Calculated properties

When Ba<sub>2</sub>MgS<sub>3</sub> (Pnma, orthorhombic) is calculated with r²SCAN+rVV10, the Ba root mean square displacement (1D RMSD) at 0 K is 0.039 angstrom, the Mg root mean square displacement (1D RMSD) at 0 K is 0.056 angstrom and the S root mean square displacement (1D RMSD) at 0 K is 0.055 angstrom.
We ran r2SCAN on BaUO4 (Pbcm) and found that its Ba root mean square displacement (1D RMSD) at 0 K is 0.038 angstrom, its U root mean square displacement (1D RMSD) at 0 K is 0.026 angstrom and its O root mean square displacement (1D RMSD) at 0 K is 0.063 angstrom.
When ZnFeRhO<sub>4</sub> (Imma, orthorhombic) is calculated with r²SCAN+U, the Zn root mean square displacement (1D RMSD) at 0 K is 0.041 angstrom, the Fe root mean square displacement (1D RMSD) at 0 K is 0.040 angstrom, the Rh root mean square displacement (1D RMSD) at 0 K is 0.029 angstrom and the O root mean square displacement (1D RMSD) at 0 K is 0.051 angstrom.
When MgZrIrIn (F-43m, cubic) is calculated with r2SCAN, the Mg root mean square displacement (1D RMSD) at 0 K is 0.057 angstrom, the Zr root mean square displacement (1D RMSD) at 0 K is 0.035 angstrom, the Ir root mean square displacement (1D RMSD) at 0 K is 0.031 angstrom and the In root mean square displacement (1D RMSD) at 0 K is 0.035 angstrom.
When Cu<sub>2</sub>C<sub>3</sub>S<sub>3</sub> (P-1, triclinic) is calculated with r2SCAN, the Cu root mean square displacement (1D RMSD) at 0 K is 0.055 angstrom, the C root mean square displacement (1D RMSD) at 0 K is 0.054 angstrom and the S root mean square displacement (1D RMSD) at 0 K is 0.052 angstrom.
When Rb<sub>3</sub>Sn<sub>2</sub>(SO<sub>4</sub>)<sub>2</sub>Cl<sub>3</sub> (C2/m, monoclinic) is calculated with r2SCAN, the Rb root mean square displacement (1D RMSD) at 0 K is 0.056 angstrom, the Sn root mean square displacement (1D RMSD) at 0 K is 0.048 angstrom, the S root mean square displacement (1D RMSD) at 0 K is 0.048 angstrom, the Cl root mean square displacement (1D RMSD) at 0 K is 0.073 angstrom and the O root mean square displacement (1D RMSD) at 0 K is 0.070 angstrom.
We ran r2SCAN on cooperite (platinous sulfide) and found that its Pt root mean square displacement (1D RMSD) at 0 K is 0.030 angstrom and its S root mean square displacement (1D RMSD) at 0 K is 0.041 angstrom.
We ran r2SCAN on Fe3PtN (Pm-3m) and found that its Fe root mean square displacement (1D RMSD) at 0 K is 0.045 angstrom, its Pt root mean square displacement (1D RMSD) at 0 K is 0.033 angstrom and its N root mean square displacement (1D RMSD) at 0 K is 0.054 angstrom.